| formula | space group | method | result |
|---|---|---|---|
| Ti3Fe2Co | P4/mmm | r²SCAN | energy above hull 7 meV/atom; cohesive energy 4.97 eV/atom; states at Fermi level 0.48 per eV per atom; unenhanced Sommerfeld coefficient 6.72 mJ/(mol K²); density 6.61 g/cm³ |
| Y8PdTe4Se3 | R-3m | r2SCAN+rVV10 | energy above hull 25 meV/atom; cohesive energy 5.25 eV/atom; states at Fermi level 0.41 per eV per atom; unenhanced Sommerfeld coefficient 15.5 mJ/(mol K²); density 6.10 g/cm³; formation energy with spin-orbit coupling -1.667 eV/atom |
| Pd3In | Pm-3m | r²SCAN | energy above hull 30 meV/atom; cohesive energy 4.15 eV/atom; states at Fermi level 0.75 per eV per atom; unenhanced Sommerfeld coefficient 7.08 mJ/(mol K²); density 11.27 g/cm³ |
| Sr2MgAu3Ge4 | P-4m2 | r²SCAN | energy above hull 40 meV/atom; cohesive energy 3.65 eV/atom; states at Fermi level 0.33 per eV per atom; unenhanced Sommerfeld coefficient 7.8 mJ/(mol K²); density 8.26 g/cm³; formation energy with spin-orbit coupling -0.559 eV/atom |
| Nb2MnGa3 | R-3m | r²SCAN | energy above hull 13 meV/atom; cohesive energy 4.45 eV/atom; states at Fermi level 0.40 per eV per atom; unenhanced Sommerfeld coefficient 5.64 mJ/(mol K²); density 8.18 g/cm³ |
| Nb3Ir2Pd | P4/mmm | r²SCAN | energy above hull 32 meV/atom; cohesive energy 6.78 eV/atom; states at Fermi level 0.79 per eV per atom; unenhanced Sommerfeld coefficient 11.16 mJ/(mol K²); density 13.35 g/cm³; formation energy with spin-orbit coupling -0.499 eV/atom |
| Ni3Cu4Zn | C2/m | r²SCAN | energy above hull 39 meV/atom; cohesive energy 3.90 eV/atom; states at Fermi level 0.55 per eV per atom; unenhanced Sommerfeld coefficient 10.40 mJ/(mol K²); density 9.20 g/cm³ |
| La4GaCBi | Cmcm | r²SCAN | energy above hull 50 meV/atom; cohesive energy 4.69 eV/atom; states at Fermi level 0.27 per eV per atom; unenhanced Sommerfeld coefficient 4.41 mJ/(mol K²); density 6.48 g/cm³; formation energy with spin-orbit coupling -0.618 eV/atom |